Simulation summary

Within HSE06, chalcopyrite CuInS2 is found to have a net moment per formula unit of 0.00 μB.
Within PBEsol, Fe2Ni3Cu in P4/mmm (remark: another spin order may be lower) is found to have a net moment per formula unit of 6.60 μB.
Within r2SCAN, monoclinic SnGeS2 in P2_1, monoclinic is found to have a net moment per formula unit of 0.00 μB.
Co2C in Pnnm was studied in r2SCAN, where its net moment per formula unit equals 0.00 μB.
orthorhombic PtSiS in Pca2_1, orthorhombic was studied in HSE06, where its net moment per formula unit equals 0.00 μB.
Within r2SCAN, orthorhombic BaZn in Pnma, orthorhombic is found to have a net moment per formula unit of 0.00 μB.
(NH4)4Rb4NaCd6InF24 in P-1 was studied in r2SCAN+rVV10, where its net moment per formula unit equals 0.00 μB.
rhombohedral Ti3Cr2Tc2 in R-3m, rhombohedral was studied in r2SCAN, where its net moment per formula unit equals 0.00 μB.
Within revPBE+D3, C15 LaRh2 is found to have a net moment per formula unit of 0.00 μB.
Within PBEsol, cubic RbBO2 in Fd-3m, cubic is found to have a net moment per formula unit of 0.00 μB.
Within r2SCAN, BaNiF6 in R-3m is found to have a net moment per formula unit of 0.00 μB.
orthorhombic Cd2HfO4 in Pnma, orthorhombic was studied in r2SCAN, where its net moment per formula unit equals 0.00 μB.
trigonal Mn6SiC2F6 in P-31m, trigonal was studied in HSE06 (remark: another spin order may be lower), where its net moment per formula unit equals 24.00 μB.
tetragonal Co5Ni in P4/mmm, tetragonal was studied in HSE06, where its net moment per formula unit equals 10.19 μB.
Within HSE06, orthorhombic Zn3FeSe3S in Pmm2, orthorhombic is found to have a net moment per formula unit of 0.00 μB.
trigonal ZrPd2P2 in P-3m1, trigonal was studied in r2SCAN, where its net moment per formula unit equals 0.00 μB.
monoclinic C8H12CuN2O8S2 in P2_1/c, monoclinic was studied in r2SCAN+rVV10, where its net moment per formula unit equals 1.00 μB.
rhombohedral SrLaCoTiO6 in R-3, rhombohedral was studied in r2SCAN+U, where its net moment per formula unit equals 0.00 μB.
Within r2SCAN+rVV10, Bi4CuRh4SnIr3Te3Se8 in R3 is found to have a net moment per formula unit of 0.00 μB.
Within PBE, tetragonal Mg2Ir5SiB2 in P4/mbm, tetragonal is found to have a net moment per formula unit of 0.00 μB.
Within r2SCAN+rVV10, orthorhombic CsAuPuS3 in Cmcm, orthorhombic is found to have a net moment per formula unit of 4.00 μB.
Within r2SCAN, RbNbMoO6 in Ima2 is found to have a net moment per formula unit of 0.00 μB.
Within r2SCAN+rVV10, orthorhombic PdBr4Cl2 in Immm, orthorhombic is found to have a net moment per formula unit of 0.00 μB.
Within r2SCAN, rhombohedral BaCd2(PO4)2 in R-3, rhombohedral is found to have a net moment per formula unit of 0.00 μB.
Within r2SCAN, Al2Hf5N3 in R-3m is found to have a net moment per formula unit of 0.00 μB.
hexagonal Ti6Si2O in P-62m, hexagonal was studied in r2SCAN, where its net moment per formula unit equals 0.00 μB.
Within HSE06, rhombohedral MoZnAs2 in R3m, rhombohedral is found to have a net moment per formula unit of 0.00 μB.
cubic FeBiO3 in Pm-3m, cubic was studied in PBEsol (remark: not the ground state), where its net moment per formula unit equals 0.00 μB.
hexagonal GdPdP in P6_3/mmc, hexagonal was studied in r2SCAN, where its net moment per formula unit equals 7.09 μB.
monoclinic BaGd2O3 in C2/m, monoclinic was studied in HISS, where its net moment per formula unit equals 0.00 μB.
Within r2SCAN, tetragonal Sc2CuGa in P4/mmm, tetragonal is found to have a net moment per formula unit of 0.00 μB.
Er2Mn2O7 in Fd-3m was studied in r2SCAN+U (remark: 4f moments left out), where its net moment per formula unit equals 6.00 μB.